Crystal & Symmetry & System & Functional & Remark & Result & experiment \\
\hline
trigonal F$_{6}$GdRb$_{3}$ & P$\bar{3}$m1 & - & r²SCAN+rVV10 & - & density 4.59 g/cm^3; cohesive energy of the solid 4.75 eV/atom & - \\
W3Mo & P42/mmc & - & r2SCAN meta-GGA & - & volume 16.1 A^3/atom & - \\
monoclinic GaTe & - & gap: HSE06, wavelength: 589, thickness: 500 & r²SCAN+rVV10 with independent particles and HSE06's gap, where absorption reaches 1 per μm & by direct transitions alone, 0.30 eV above the indirect gap & photon energy at α = 1 × 10⁴ cm⁻¹ 1.98 eV & - \\
tetragonal AgCuRuTi & I$\bar{4}$m2 & - & PET-MAD-S 1.6 (machine-learned potential) & - & bulk elastic modulus 158 GPa & - \\
rhombohedral InNaSe$_{2}$ & R$\bar{3}$m & - & PBEsol on HSE06 bands + spin-orbit coupling & - & direction-averaged μ$_{e}$ at room temperature 79.70 cm2/V·s; in-plane (basal) electron mobility at room temperature 87.66 cm2/V·s; electron mobility (∥ c, 300 K) 63.79 cm2/V·s; electron mobility at room temperature averaged over directions in the strained plane 87.66 cm2/V·s; μ$_{n}$ (300 K, normal to strain plane) 63.79 cm2/V·s; 300 K hole mobility μ$_{p}$, avg. over crystal directions 10.74 cm2/V·s & - \\
trigonal CdSe$_{2}$TeZn$_{2}$ & P3m1 & - & DFT (PBEsol) & - & bulk elastic modulus 54 GPa & - \\
hexagonal As$_{2}$Pt$_{2}$SrY & P6$_{3}$/mmc & - & PBEsol with the coupling to phonons & - & Sommerfeld coefficient 7.05 mJ/(mol K²) & - \\
BiPdTe & P213 & - & r²SCAN+rVV10 & - & magnetic moment 0.00 Bohr magnetons per atom & - \\
perovskite potassium trifluorozincate & Pm-3m, no. 221 & under an applied pressure of 12 GPa & DFT (PBEsol) & - & softest optical mode frequency at q = 0 (negative if unstable) 145.7 cm-1 & - \\
orthorhombic F$_{3}$InMnO & Amm2 & - & r²SCAN+U & - & maximum on-site magnetic moment 4.14 μB; volume magnetization μ$_{0M}$ 0.00 T; magnetic energy difference ΔE = E$_{other}$ − E$_{FM}$ (lowest-energy other order) -2 meV per magnetic atom & - \\
cubic AlBaF$_{6}$K & F$\bar{4}$3m & - & r2SCAN meta-GGA & - & density 4.06 g/cm^3; formation energy with respect to competing phases 2 meV atom⁻¹; cohesive energy of the solid 5.16 eV/atom & - \\
pyrophanite (MnO$_{3}$Ti) & R$\bar{3}$ & - & r2SCAN meta-GGA & - & density 4.66 g/cm^3; formation energy with respect to competing phases -34 meV atom⁻¹; cohesive energy of the solid 6.11 eV/atom & density 4.54 g/cm³ (pyrophanite, specific gravity of mineral) \\